{"formula": "tin monoxide", "sg": "No. 31", "case": "strained +1.5% in shear between [100] and [010]", "xc": "rVV10", "lowest zone-center optical phonon frequency (negative if imaginary) [cm⁻¹]": 94.19}
{"formula": "Al2 As1 Sb1", "sg": "No. 122", "case": "Sb_{i}", "xc": "DFT-HSE06", "remark": "further charges may be stable", "E(+3/+1) - E_VBM [eV]": 0.24, "E_CBM - E(+3/+1) [eV]": 1.59}
{"formula": "Ba1 Cr1 O4 Sr1", "sg": "No. 11", "xc": "r²SCAN+U", "hull distance [meV/atom]": 49, "density ρ [g/cc]": 4.77}
{"formula": "Sr3Si2As4", "sg": "C2/c", "case": "Si vacancy", "xc": "r²SCAN+rVV10 with HSE06 band edges", "remark": "further charges may be stable", "E(+2/0) - E_VBM [eV]": 0.85, "E_CBM - E(+2/0) [eV]": 0.65, "E(0/−2) - E_VBM [eV]": 1.14, "E_CBM - E(0/−2) [eV]": 0.35}
{"formula": "antimony selenide", "sg": "No. 43", "xc": "r²SCAN and r²SCAN+rVV10", "remark": "has imaginary modes", "optical dielectric constant": 24.5, "index of refraction": 4.95, "birefringence": 2.849, "normal-incidence reflectance below the band gap": 0.441, "electronic dipole polarizability [Å³ per formula unit]": 30.1, "largest ω_LO among the polar modes [cm⁻¹]": 209, "experimental value": "Sb2Se3 (Sb2S3 type, Pnma): electronic permittivity 13.7 (single crystal, in the basal plane, 300 K, infrared reflectivity); Sb2Se3 (amorphous): refractive index 3.285 (at 1550 nm, ellipsometry)"}
{"formula": "Al1 Au1 Cs2 H6", "sg": "No. 8", "xc": "DFT-HSE06", "lowest zone-center optical phonon frequency (negative if imaginary) [cm⁻¹]": 31.82}
{"formula": "As4 B1 Ga2 In1", "sg": "No. 8", "xc": "MACE-MPA-0 (machine-learned potential)", "remark": "without LO-TO splitting", "highest phonon wavenumber at q = 0 (without LO–TO splitting) [cm⁻¹]": 433}
{"formula": "half-Heusler MgAuSn", "sg": "No. 216", "xc": "DFT-r2SCAN", "ε_2 at 0.5 eV excluding the intraband (Drude) term": 21, "ε_2 at 0.75 eV excluding the intraband (Drude) term": 11, "ε_2 at 1 eV excluding the intraband (Drude) term": 25, "ε_2 at 1.25 eV excluding the intraband (Drude) term": 9.8, "ε_2 at 1.5 eV excluding the intraband (Drude) term": 5.0, "ε_2 at 2 eV excluding the intraband (Drude) term": 2.3}
{"formula": "LaLuO3 (001) with a tetragonal GeO2 (110) overlayer", "xc": "r²SCAN+rVV10", "work of separation per unit area [J/m^2]": 2.64, "minimum interfacial distance [angstrom]": 1.80, "dipole-induced potential shift at the interface [eV]": 2.76}
{"formula": "Fe2 Mn1 Pb3", "sg": "No. 65", "xc": "HSE03", "N(E) within ~0.2 eV of E_F [states/eV per atom]": 0.373, "DOS spin polarization near E_F [%]": -14.45, "maximum local spin moment [μB]": 4.141}
{"formula": "Cl2 Pt4 Sb4 Sr5", "sg": "No. 166", "xc": "r²SCAN+rVV10", "shear modulus [GPa]": 23, "Young's modulus [GPa]": 60}
{"formula": "Ca2 S4 Sn1", "sg": "No. 62", "xc": "DFT-r2SCAN", "shear modulus [GPa]": 19, "Young's modulus [GPa]": 49}